First-principles data

Within r²SCAN with HSE06 band edges, the interface between Ta3Tl and amorphous SiO2 (remark: a learned potential made the glass; doubtful) is found to have a hole barrier of 5.251 eV.
the interface between Rh3Mo and amorphous SiO2 was studied in r²SCAN with HSE06 band edges (remark: a learned potential made the glass; doubtful), where its hole barrier equals 4.729 eV.